At the SevenNet-0 (machine-learned potential) level, PdCo2Fe (space group P4mm, #99) shows a cell volume V of 49.36 Å³, a number of atoms in the cell of 4 and a volume per atom of 12.34 Å³.

At the r2SCAN level, C40 tantalum digermanide shows a cell volume V (Z = 3) of 144.4 Å³.

At the r²SCAN+rVV10 level, InSbTe4 (space group C2/m) shows a cell volume V of 373.3 Å³ and a number of atoms in the cell of 12.

According to PBE, Nb4CN3 (space group Cmmm, #65) has a cell volume V of 175.3 Å³, a number of formula units Z of 2 and a volume per atom of 10.95 Å³.